First-principles data

| compound | symmetry | method | unit cell volume [Å³] | number of atoms in the cell |
|---|---|---|---|---|
| stannous chlorophosphate | Cmcm | r2SCAN+rVV10 | 557.1 | 32 |